First-principles data

Compound  Symmetry  Method  Result
Ca2PbUS6  R3  r2SCAN+rVV10  conventional cell volume (hexagonal axes, 30 atoms) 782.4 Å³
LaAuAl  C2/m  DFT-r2SCAN  conventional cell volume (Z = 4) 304.4 Å³
ScTi2MnO6  R3  DFT-r2SCAN  conventional cell volume (hexagonal axes) 326.6 Å³; number of formula units Z 3
Al3GaSb4  No. 215  DFT-PBEsol  conventional cell volume 233.2 Å³; number of formula units Z 1; volume per atom 29.15 Å³